## ZnFeCrO4 in Imma
HSE06 results
optical dielectric constant: 4.58
optical index n: 2.14
Δn: 0.007
normal-incidence reflectance below the band gap: 0.132
α_el: 9.58 Å³ per formula unit

## MgTa2Ir3Sb3 in Cc, N_{Sb} center, site 4a at 0.27 0.42 0.75
r2SCAN with HSE06 band edges results
remark: further charges may be stable
transition level ε(-/0) measured from the VBM: 0.12 eV
transition level ε(-/0) measured down from the CBM: 1.41 eV

## Y2InAlC in P4/mmm
r²SCAN results
mean Bader charge on yttrium atoms: 1.61 e
mean Bader charge on indium atoms: -1.73 e
mean Bader charge on aluminum atoms: 1.36 e
mean Bader charge on carbon atoms: -2.85 e

## MnHfN in P2_1/m
r²SCAN results
theoretical density: 10.92 g/cm³
energy above the convex hull of competing phases: 66 meV atom⁻¹
energy of cohesion: 6.05 eV atom⁻¹
DOS at the Fermi level: 0.34 per eV per atom

## Ca(N3)2·2H2O in P2_1/c
r2SCAN+rVV10 results
O–H nearest-neighbor distance: 0.99 angstrom
distance between nearest nitrogen atoms: 1.15 angstrom
Ca–O nearest-neighbor distance: 2.46 angstrom

## BaSeF6 in C2
HSE06+BSE results
median of the energy distribution of optical transitions: 9.444 eV

## TaSb2(001) deposited on LaPd3(110)
r2SCAN+rVV10 results
ideal work of separation: 3.00 J/m2
shortest nearest-neighbour distance across the interface: 2.46 angstrom
V_CPD: -0.459 eV

## (11-20)-oriented CaHgBr2 surface in R-3m, 10.4 Å film
HSE06 results
calculated E_gap: 3.61 eV

## GaAl in P-1
r²SCAN results
stiffness coefficient c24: -1.7 GPa
stiffness coefficient c25: 0.5 GPa
stiffness coefficient c26: 1.4 GPa
stiffness coefficient c34: -0.4 GPa
stiffness coefficient c35: -0.7 GPa
stiffness coefficient c36: 0.1 GPa

## Ni3Pt4Si in I4/mmm
r2SCAN with spin–orbit coupling results
spin contribution to the magnetization: 0.34 T

## SrLaPd4In2 in P-6m2
r²SCAN results
ratio of absorption cross-section to particle volume for a small sphere suspended in water at wavelengths of 400 to 700 nm: 29 μm²/μm³
ratio of absorption cross-section to particle volume for a small sphere suspended in water at wavelengths of 700 to 1350 nm: 5.8 μm²/μm³

## LiScF4 in I41/a, (101) surface, ending in F over Li, from the bulk band edges
r²SCAN results
conduction band minimum below the vacuum level: 2.66 eV

## HfSe in P-6m2
r²SCAN results
mean atomic volume: 19.2 Å3/atom

## iron(III) tantalate (FeTaO4) in Cmmm
HSE06 results
largest magnitude of the magnetisation integrated over one Fe-centred atomic sphere: 4.08 μB
largest magnitude of the magnetisation integrated over one O-centred atomic sphere: 0.18 μB
lab value: FeTaO4 (P42/mnm): ordered moment = 2.96 μB (for Fe, 77 K)

## Hg6SSe5 in P3m1
PET-OMat-S (machine-learned potential) results
lowest ω_opt(Γ) (< 0 if imaginary): 17.11 1/cm

## PdAu2Ga4 in C2/m
r²SCAN results
remark: metallic, and in good metals electrons carry most of the heat
K/G: 2.85
compressional wave velocity: 3.51 km/s
S-wave velocity V_S: 1.72 km/s
average speed of sound: 1.93 km/s
θ_D: 220 K
minimum lattice thermal conductivity κ_min: 0.57 W/mK